Calculated properties

Task: estimate the DFT-PBE result for MnPdSi in P-62m, no. 189 (remark: other calculations of this phase find no net moment).
Answer: magnetic moment 3.04 μB per formula unit

Q: What does PBE+U give for Cs2AgCr3F12 in R-3m, no. 166 (remark: another spin order may be lower)?
A: The magnetic moment is 9.0 μB per formula unit.

Q: What does DFT-r2SCAN give for BaPa4O10 in I4/mmm, no. 139?
A: The magnetic moment is 1.74 μB per formula unit.

Q: What does r2SCAN+rVV10 give for K2TeS4 in C2/m, no. 12?
A: The magnetic moment is 0.00 μB per formula unit.

Q: What does DFT-HSE06 give for MnFeNiGa in Imm2, no. 44 (remark: another spin order may be lower)?
A: The magnetic moment is 6.84 μB per formula unit.

Q: What does r2SCAN+rVV10 give for NaInI4 in P212121, no. 19?
A: The magnetic moment is 0.00 μB per formula unit.

Q: What does DFT-PBEsol give for Fe2AgAl3 in P4/mmm, no. 123 (remark: other calculations of this phase find no net moment)?
A: The magnetic moment is 0.77 μB per formula unit.

Q: What does DFT-r2SCAN give for Sc2W3O12 in Pbcn?
A: The magnetic moment is 0.00 μB per formula unit.

Task: estimate the DFT-r2SCAN result for MgRhIn4 in I4/mcm, no. 140.
Answer: magnetic moment 0.00 μB per formula unit

Task: estimate the DFT-r2SCAN result for Sc6Si2C in Fm-3m, no. 225.
Answer: magnetic moment 1.7 μB per formula unit

Q: What does DFT-r2SCAN give for BaPtSi in P213?
A: The magnetic moment is 0.00 μB per formula unit.

Q: What does DFT-r2SCAN give for ScCo2P2 in P-3m1, no. 164?
A: The magnetic moment is 0.00 μB per formula unit.

Task: estimate the DFT-PBEsol result for Hf2Zr2VN5 in C2/m, no. 12 (remark: another spin order may be lower).
Answer: magnetic moment 0.53 μB per formula unit

Task: estimate the DFT-r2SCAN result for CaSb in P63/mmc, no. 194.
Answer: magnetic moment 0.00 μB per formula unit

Task: estimate the DFT-HSE06 result for LiMgN in F-43m.
Answer: magnetic moment 0.00 μB per formula unit

Task: estimate the DFT-r2SCAN result for PdPtGe in P4/nmm.
Answer: magnetic moment 0.00 μB per formula unit